Al2GeSiO7 (space group Cm) by GW (G0W0@PBE) → calculated E<sub>g</sub>^dir 6.483 eV
antifluorite Li<sub>2</sub>S by GW (G0W0@PBE) → calculated E<sub>g</sub>^dir 6.132 eV